rev-vdW-DF2 run on VCrO2Cl2 (space group Pmm2), sheet, 3 layers finished: cleavage energy = 0.22 J/m2
DFT (LDA) run on WSeTe (space group Pm), sheet, 2 layers finished: cleavage energy = 0.30 J/m2